DFT results

Ru4HgNa3O12 [R3] by DFT-HSE06 => formation enthalpy -1.1 eV/atom
Cd3MgSTe3 [P3m1] by DFT-HSE06 => formation enthalpy -0.8 eV/atom